Simulation summary

| crystal | space group | method | remark | total magnetic moment per formula unit [μB] |
|---|---|---|---|---|
| BaCaN2H2 | I4/mcm | DFT-HSE06 | - | 0.00 |
| KPbF3 | R3c | DFT-r2SCAN | - | 0.00 |
| F64H16InNa15Pt8 | C2 | DFT-r2SCAN | - | 0.00 |
| Fe4Pt4Ni | I4/mmm | DFT-HSE06 | - | 15.63 |
| Mg2Mn3O8 | P4332 | DFT-HSE06 | the magnetic order is undecided | 3.00 |
| Mg2Al4Si5O18 | Cccm | DFT-r2SCAN | - | 0.00 |
| BaFMnSb | P4/nmm | r2SCAN+rVV10 | - | 0.00 |
| LiSr2RhO6 | Fm-3m | DFT-r2SCAN | - | 4.0 |
| CaCoLa2O6 | R-3 | vdW-DF-cx | - | 1.0 |
| KP2SbSe6 | P21 | r2SCAN+rVV10 | - | 0.00 |
| Br6CsLiPd | F-43m | r2SCAN+rVV10 | - | 0.00 |
| Ru9Sn4Ti7 | I-4 | DFT-r2SCAN | - | 0.00 |
| LiTiMoO4 | P4122 | r2SCAN+U | - | 0.00 |
| BeAl2Se4 | Pnma | r2SCAN+rVV10 | - | 0.00 |
| MnNaO5P | P-1 | DFT-PBEsol | - | 0.00 |
| Ca2CoCu2O2S2 | I4/mmm | DFT-r2SCAN | doubtful; another spin order may be lower | 1.70 |
| In7IrVO8 | F-43m | DFT-r2SCAN | - | 0.00 |
| Ag3Sn2Ge3P6 | I-43m | r2SCAN+rVV10 | - | 0.00 |
| CaLaCo4As4 | P4/mmm | PBEsol+SOC | - | 3.04 |
| CuC4N2H4Cl2 | C2/m | DFT (LDA) | other calculations of this phase find no net moment | 1.00 |
| CoNiPtSc3 | I4/mmm | rev-vdW-DF2 | - | 0.43 |
| Co4FeIr | Pmmm | DFT-HSE06 | not the ground state | 11.83 |
| LaLi2Ni2 | I4/mmm | r2SCAN+rVV10 | - | 0.00 |
| NaLiCuF6 | P312 | DFT-HSE06 | another spin order may be lower | 1.00 |